B5 Nd1 Ni1 O10 (P21/c) / r²SCAN+U / elastic constant C11: 234 GPa / elastic constant C12: 109 GPa / elastic constant C13: 136 GPa / elastic constant C22: 283 GPa / elastic constant C23: 125 GPa / elastic constant C33: 279 GPa
S8 Ta4 Zr1 (P63/mmc) / r²SCAN / elastic constant C11: 219 GPa / elastic constant C12: 63.6 GPa / elastic constant C13: 50.0 GPa / elastic constant C33: 147 GPa / elastic constant C44: 55.2 GPa
ordered Ta0.5Nb0.5W3 (Cmmm) / r²SCAN / elastic constant C44: 152 GPa / elastic constant C55: 115 GPa / elastic constant C66: 115 GPa
Mg5Ag2Ga (Pbam) / r²SCAN / elastic constant C11: 99.5 GPa / elastic constant C12: 29.5 GPa / elastic constant C13: 24.1 GPa / elastic constant C22: 95.5 GPa / elastic constant C23: 50.0 GPa / elastic constant C33: 99.0 GPa